At the r2SCAN+rVV10 level, Sn₇Te₁₀ (R-3m) shows a colour CIELAB (L*) of 74, a colour CIELAB (a*) of -3, a colour CIELAB (b*) of -6 and a colour CIELAB (C*) of 6.
At the r2SCAN+U level, copper chromate (Cmcm) shows a bulk modulus of 82 GPa.